DFT results

| Compound | Symmetry | Method | Remark | Result |
|---|---|---|---|---|
| BeGeAsP | Cc | DFT-r2SCAN | - | elastic constant (C46) -0.7 GPa |
| Ag₃F₄ | I-42d | r2SCAN and HSE06 | - | elastic constant (C11) 102 GPa; elastic constant (C12) 48.7 GPa; elastic constant (C13) 42.4 GPa; elastic constant (C33) 70.4 GPa; elastic constant (C44) 5.5 GPa; elastic constant (C66) 21.9 GPa |
| MnPS | P2₁/c | DFT-r2SCAN | - | elastic constant (C11) 298 GPa; elastic constant (C12) 41.6 GPa; elastic constant (C13) 22.0 GPa; elastic constant (C22) 311 GPa; elastic constant (C23) 45.4 GPa; elastic constant (C33) 216 GPa |
| AgCa₂BaF₈ | P-1 | DFT-r2SCAN | - | elastic constant (C11) 93.3 GPa; elastic constant (C12) 38.6 GPa; elastic constant (C13) 44.3 GPa; elastic constant (C22) 111 GPa; elastic constant (C23) 40.1 GPa; elastic constant (C33) 85.4 GPa |
| Ba₆TeSe₂S₃ | C2/m | r2SCAN+rVV10 | - | elastic constant (C46) -5.7 GPa |
| Gd₃ONSe₂ | C2/m | DFT-r2SCAN | - | elastic constant (C11) 142 GPa; elastic constant (C12) 44.1 GPa; elastic constant (C13) 38.6 GPa; elastic constant (C22) 158 GPa; elastic constant (C23) 59.5 GPa; elastic constant (C33) 133 GPa |
| Pt₂Sr₃Ba | C2/m | r2SCAN+rVV10 | - | elastic constant (C46) 2.5 GPa |
| Y₆C₂Te₃S | C2/m | DFT-r2SCAN | - | elastic constant (C11) 161 GPa; elastic constant (C12) 42.0 GPa; elastic constant (C13) 51.6 GPa; elastic constant (C22) 161 GPa; elastic constant (C23) 51.6 GPa; elastic constant (C33) 160 GPa |
| Co3Pt | Pmmn | DFT-r2SCAN | - | elastic constant (C44) 70.6 GPa; elastic constant (C55) 88.8 GPa; elastic constant (C66) 98.6 GPa |
| Zn₂AuPd₂Sc | P-3m1 | DFT-r2SCAN | - | elastic constant (C11) 200 GPa; elastic constant (C12) 115 GPa; elastic constant (C13) 94.3 GPa; elastic constant (C33) 202 GPa; elastic constant (C44) 24.1 GPa; elastic constant (C14) -23.0 GPa |
| ZrHfGe₂ | Pmc2₁ | DFT-r2SCAN | - | elastic constant (C11) 205 GPa; elastic constant (C12) 77.4 GPa; elastic constant (C13) 109 GPa; elastic constant (C22) 272 GPa; elastic constant (C23) 73.7 GPa; elastic constant (C33) 217 GPa |
| ZnIr₃Mg₂Y₃ | Amm2 | DFT-r2SCAN | - | elastic constant (C11) 147 GPa; elastic constant (C12) 88.0 GPa; elastic constant (C13) 91.4 GPa; elastic constant (C22) 156 GPa; elastic constant (C23) 70.0 GPa; elastic constant (C33) 150 GPa |
| AlGa₅Co₆ | Cmmm | DFT-r2SCAN | - | elastic constant (C11) 334 GPa; elastic constant (C12) 64.1 GPa; elastic constant (C13) 137 GPa; elastic constant (C22) 335 GPa; elastic constant (C23) 137 GPa; elastic constant (C33) 315 GPa |
| KHSi2O5 | Pnma | DFT-r2SCAN | - | elastic constant (C44) 36.6 GPa; elastic constant (C55) 30.6 GPa; elastic constant (C66) 17.2 GPa |
| GaSbO₃ | Cc | DFT-r2SCAN | - | elastic constant (C46) -2.1 GPa |
| Ca2AgZn6 | Fm-3m | DFT-r2SCAN | elastically unstable | elastic constant (C11) 102 GPa; elastic constant (C12) 36.9 GPa; elastic constant (C44) -8.8 GPa |
| TiNb2Bi | Cmcm | DFT-r2SCAN | - | elastic constant (C44) 25.0 GPa; elastic constant (C55) 60.0 GPa; elastic constant (C66) 32.2 GPa |
| RuNiCaP₂ | I-4m2 | DFT-r2SCAN | - | elastic constant (C11) 242 GPa; elastic constant (C12) 79.0 GPa; elastic constant (C13) 64.6 GPa; elastic constant (C33) 138 GPa; elastic constant (C44) 84.0 GPa; elastic constant (C66) 75.5 GPa |
| Pd₇SbTe₂ | I4/mmm | DFT-r2SCAN | - | elastic constant (C11) 155 GPa; elastic constant (C12) 95.0 GPa; elastic constant (C13) 123 GPa; elastic constant (C33) 141 GPa; elastic constant (C44) 48.4 GPa; elastic constant (C66) 10.0 GPa |
| Zr4N3 | C2/m | DFT-r2SCAN | - | elastic constant (C46) 5.0 GPa |
| InCd₂AgSe₄ | I-42m | r2SCAN+rVV10 | - | elastic constant (C11) 64.4 GPa; elastic constant (C12) 49.3 GPa; elastic constant (C13) 48.9 GPa; elastic constant (C33) 62.9 GPa; elastic constant (C44) 19.6 GPa; elastic constant (C66) 20.4 GPa |
| Mn₃SnP₆O₂₄ | P1 | r2SCAN+U | - | elastic constant (C45) -0.1 GPa; elastic constant (C46) 0.4 GPa; elastic constant (C56) 8.2 GPa |
| Sr₂AsH | P2₁/c | r2SCAN+rVV10 | - | elastic constant (C46) -2.4 GPa |
| Fe₂(C₂O₄)(HPO₄)₂·2H₂O | P-1 | r2SCAN+U+rVV10 | - | elastic constant (C24) 11.9 GPa; elastic constant (C25) 0.3 GPa; elastic constant (C26) -5.6 GPa; elastic constant (C34) 27.2 GPa; elastic constant (C35) -8.8 GPa; elastic constant (C36) 1.8 GPa |
| Pd₃TiHf₂ | Cmmm | DFT-r2SCAN | - | elastic constant (C44) 47.8 GPa; elastic constant (C55) 51.3 GPa; elastic constant (C66) 10.5 GPa |
| SnCuSc | P6₃mc | DFT-r2SCAN | - | elastic constant (C11) 185 GPa; elastic constant (C12) 72.3 GPa; elastic constant (C13) 46.0 GPa; elastic constant (C33) 146 GPa; elastic constant (C44) 69.0 GPa |
| Mg3Zn3As4 | Cm | DFT-r2SCAN | - | elastic constant (C11) 94.6 GPa; elastic constant (C12) 25.6 GPa; elastic constant (C13) 30.7 GPa; elastic constant (C22) 112 GPa; elastic constant (C23) 48.6 GPa; elastic constant (C33) 103 GPa |
| ZrHfSc₂As₄ | P2/m | DFT-r2SCAN | - | elastic constant (C11) 195 GPa; elastic constant (C12) 55.4 GPa; elastic constant (C13) 76.9 GPa; elastic constant (C22) 196 GPa; elastic constant (C23) 77.3 GPa; elastic constant (C33) 173 GPa |
| In₃AgPd₂Y₂La | Amm2 | DFT-r2SCAN | - | elastic constant (C11) 98.3 GPa; elastic constant (C12) 74.2 GPa; elastic constant (C13) 69.5 GPa; elastic constant (C22) 124 GPa; elastic constant (C23) 54.4 GPa; elastic constant (C33) 132 GPa |
| V₄NiCuO₁₂ | C2 | r2SCAN+U | - | elastic constant (C46) -8.0 GPa |
| Sn₂CoZr₂ | C2/m | DFT-r2SCAN | - | elastic constant (C11) 214 GPa; elastic constant (C12) 70.6 GPa; elastic constant (C13) 54.8 GPa; elastic constant (C22) 169 GPa; elastic constant (C23) 105 GPa; elastic constant (C33) 179 GPa |
| Cr₃GaMn₂Se₈ | R-3m | DFT-r2SCAN | - | elastic constant (C11) 117 GPa; elastic constant (C12) 52.6 GPa; elastic constant (C13) 45.7 GPa; elastic constant (C33) 125 GPa; elastic constant (C44) 25.9 GPa; elastic constant (C14) 7.7 GPa |